Computed values

At the r²SCAN level, Mg2CdZnSeS3 (space group Cm) shows a cell volume (16 atoms) of 372.7 Å³.

At the r²SCAN+rVV10 level, YNiGaS4 (space group P4122) shows a volume of the unit cell of 560.8 Å³ and a number of atoms in the cell of 28.

According to r²SCAN+SOC, ZnPd2Cu (space group Fm-3m) has a volume of the conventional unit cell (16 atoms) of 216.1 Å³.

At the r²SCAN level, monoclinic Au3IrBa6 (space group P21/c) shows a unit cell volume (Z = 2) of 794.6 Å³.

At the r²SCAN+rVV10 level, SrPdSn2O6 (space group Cmmm) shows a unit cell volume (20 atoms) of 259.6 Å³ and a volume per atom of 12.98 Å³.

At the PET-MAD-S 1.6 (machine-learned potential) level, orthorhombic MoP (space group Cmcm) shows a unit cell volume (8 atoms) of 110.5 Å³.

According to r²SCAN, cubic KB6 (space group Pm-3m) has a cell volume V (7 atoms) of 74.62 Å³.

At the GGA-PBEsol level, hexagonal AgKSb (space group P63/mmc) shows a unit-cell volume (Z = 2) of 191.2 Å³ and a volume per atom of 31.87 Å³.